PBEsol gives rock-salt calcium monotelluride a conventional cell volume of 250.0 Å³, a number of atoms in the cell of 8 and a volume per atom of 31.25 Å³.

PET-OMat-S+D3(BJ) (machine-learned potential) predicts that Hg7S2Se2Te3 (space group R3m) has a conventional cell volume (hexagonal axes) of 1295 Å³, a number of atoms in the cell of 42 and a volume per atom of 30.84 Å³.

r²SCAN+rVV10 gives NbTeI (space group No. 12) a conventional cell volume (12 atoms) of 349.7 Å³.

r2SCAN predicts that NaAg3Al2B2S8 (space group No. 5) has a conventional cell volume of 604.6 Å³ and a number of atoms in the cell of 32.